DFT results

r²SCAN gives Rb3NbSeTe3 [R3m] (+1.2% biaxial strain in the (0001) plane) a static dielectric constant of 8.5.
HSE12 gives substitutional selenium on the oxygen site (Se_O) in rock salt zinc monoxide (1 in every 27 substituted) a computed widest gap near the Fermi level of 2.588 eV and a computed gap between filled and empty levels of 2.588 eV. As measured, undoped ZnO (phase not stated) has a band gap of 3.35 eV (bulk literature value).
HSE12s predicts that the (100) surface of Nb4VGe3 [I4/mcm] (10.0 Å film) has a work function of 4.23 eV.
r2SCAN+U predicts that AgMn(PO4)2 [C2/m] has a largest atomic moment of 2.60 μB, a magnetisation of 0.00 T and a lead of parallel spins over the best other order of -34 meV per magnetic atom.
r²SCAN gives GaAl4N2As3 [R3m] (under biaxial strain of +1.5% in the (0001) plane) a lattice constant a of 3.703 Å, a lattice constant c of 45.18 Å, a density of 3.997 g/cm³, a mean distance to the nearest neighbour of 2.162 Å, a shortest distance from N to its first shell of neighbours of 1.867 Å and a longest distance from N to its first shell of neighbours of 2.192 Å.
r²SCAN predicts that RbKRhF6 [P3m1] has a quadrupole coupling size (K) of 0.198 MHz, a highest NQR line (K) of 0.099 MHz, a field gradient Vzz (Rh) of 22.5 ×10²¹ V/m² and a field gradient's asymmetry (Rh) of 0.00.
HSE06 predicts that Rb2AgFeCl6 [Fm-3m] has a sizes of the largest moments within atomic spheres (Fe) of 4.08 μB.
r2SCAN+rVV10 gives C12H30Cl3CoN6 [R-3] a quadrupole coupling size (Co) of 23.2 MHz and a highest NQR line (Co) of 4.96 MHz.
r²SCAN predicts that CaRh3Sn2 [P6/mmm] has a field gradient Vzz (Ca) of 0.74 ×10²¹ V/m², a field gradient's asymmetry (Ca) of 0.00, a quadrupole coupling size (Ca) of 0.732 MHz, a highest NQR line (Ca) of 0.157 MHz, a field gradient Vzz (Rh) of 5.59 ×10²¹ V/m² and a field gradient's asymmetry (Rh) of 0.15.
LAK gives SnNb2O6 [C2/c] a formation energy of -2.66 eV/atom.
r2SCAN+rVV10 predicts that I4/mcm W5Si3(110) on F-43m InP(110) (remark: this method failed a lab check: work of separation) has a work of separation of 2.46 J/m².
r2SCAN+U predicts that TiTaO4 [P2_1/c] has a nearest neighbours (Ta–O) of 1.97 Å and a nearest neighbours (Ti–O) of 2.00 Å.
r2SCAN+rVV10 gives RaOs2F12 [P-1] a mean Bader basin volume (Ra) of 26.1 Å³, a mean Bader basin volume (Os) of 10.3 Å³ and a mean Bader basin volume (F) of 13.8 Å³.
r²SCAN gives NaAgPdF6 [P-31c] a mean Bader charge (Na) of 0.91 e, a mean Bader charge (Ag) of 0.98 e, a mean Bader charge (Pd) of 1.82 e and a mean Bader charge (F) of -0.62 e.
r2SCAN+rVV10 predicts that C2H8CaO6P2 [C2/c] has a gap slope with pressure of 182 meV/GPa, a computed gap slope with log volume of -3.23 eV, a computed least direct gap slope with log volume of -3.89 eV and a hydrostatic bulk modulus of 17.8 GPa.
r2SCAN+SOC gives holes in SrSnS3 [Pnma] (remark: The undoped crystal's own electrons and holes change the coefficient by 10 μV/K or more up to 10¹⁸ per cm³ at 900 K, and the second set's often at heavier doping and lower temperature too. Those values hang on the gap, and on giving electrons and holes the same relaxation time. r2SCAN usually makes a gap too narrow. HSE06 gives these bands a gap of 1.61 eV) a highest power factor over relaxation time (300 K) of 15 ×10¹⁰ W/(m K² s), a highest power factor over relaxation time (600 K) of 28 ×10¹⁰ W/(m K² s) and a highest power factor over relaxation time (900 K) of 37 ×10¹⁰ W/(m K² s).